We ran r²SCAN+U on Mn3FeSn2(PO4)6 [P1] and found that its avg. Bader charge (Mn) is 1.73 e, its avg. Bader charge (Fe) is 2.03 e, its avg. Bader charge (Sn) is 2.68 e, its avg. Bader charge (P) is 3.89 e and its avg. Bader charge (O) is -1.50 e.
When PdPt3In [Pnma] is calculated with r²SCAN, the avg. Bader charge (Pd) is -0.01 e, the avg. Bader charge (Pt) is -0.37 e and the avg. Bader charge (In) is 1.11 e.
We ran r²SCAN on Sc3Ni2Ge4 [C2/m] and found that its avg. Bader charge (Sc) is 1.54 e, its avg. Bader charge (Ni) is -0.48 e and its avg. Bader charge (Ge) is -0.92 e.
We ran r²SCAN on Ba2MgAg3In4 [P-4m2] and found that its avg. Bader charge (Ba) is 1.26 e, its avg. Bader charge (Mg) is 1.32 e, its avg. Bader charge (Ag) is -0.72 e and its avg. Bader charge (In) is -0.42 e.
We ran r²SCAN on SrZrIr2Al [I-4m2] and found that its avg. Bader charge (Sr) is 1.36 e, its avg. Bader charge (Zr) is 1.53 e, its avg. Bader charge (Ir) is -2.29 e and its avg. Bader charge (Al) is 1.68 e.
When CaMnZr2N4 [Cmcm] is calculated with r²SCAN, the avg. Bader charge (Ca) is 1.49 e, the avg. Bader charge (Mn) is 1.14 e, the avg. Bader charge (Zr) is 2.26 e and the avg. Bader charge (N) is -1.79 e.
We ran r²SCAN on VFeRh2 [I4/mmm] and found that its avg. Bader charge (V) is 1.19 e, its avg. Bader charge (Fe) is 0.44 e and its avg. Bader charge (Rh) is -0.82 e.
When BaPrMn2O5 [P4/mmm] is calculated with r²SCAN+U, the avg. Bader charge (Ba) is 1.57 e, the avg. Bader charge (Pr) is 2.20 e, the avg. Bader charge (Mn) is 1.57 e and the avg. Bader charge (O) is -1.38 e.
When La2Ni5C3 [P4/mbm] is calculated with r²SCAN, the avg. Bader charge (La) is 1.56 e, the avg. Bader charge (Ni) is -0.06 e and the avg. Bader charge (C) is -0.94 e.
When ScPd2In7 [I4/mmm] is calculated with r²SCAN, the avg. Bader charge (Sc) is 1.39 e, the avg. Bader charge (Pd) is -0.91 e and the avg. Bader charge (In) is 0.06 e.
When Tm5Sb3 [Pnma] is calculated with r²SCAN+rVV10, the avg. Bader charge (Tm) is 1.22 e and the avg. Bader charge (Sb) is -1.97 e.
We ran r²SCAN on LaY5Al6 [Immm] and found that its avg. Bader charge (La) is 0.96 e, its avg. Bader charge (Y) is 1.36 e and its avg. Bader charge (Al) is -1.29 e.